Formula  Symmetry  System  Theory  Result
Mg2Ni  I4/mcm  -  PET-OMat-S (machine-learned potential)  wavenumber of the lowest-lying optical phonon at the Brillouin zone centre (negative if imaginary) 57.10 1/cm
ordered Ge0.5Si0.5C  #160  uniaxially strained by +0.5% along [0001]  r²SCAN  wavenumber of the lowest-lying optical phonon at the Brillouin zone centre (negative if imaginary) 178.1 1/cm; orientation-averaged phonon thermal conductivity at 300 K 193.4 W m⁻¹ K⁻¹; lattice thermal conductivity perpendicular to the c axis at 300 K 221.7 W m⁻¹ K⁻¹; κL,c(300 K) 136.9 W m⁻¹ K⁻¹; lattice thermal conductivity (κxx + κyy + κzz)/3 at 300 K with one isotope per element 251.4 W m⁻¹ K⁻¹
AuCdGaTe3  #8  -  PBEsol  wavenumber of the lowest-lying optical phonon at the Brillouin zone centre (negative if imaginary) 22.62 1/cm
LaPt2Al  #166  -  PBEsol  wavenumber of the lowest-lying optical phonon at the Brillouin zone centre (negative if imaginary) 92.52 1/cm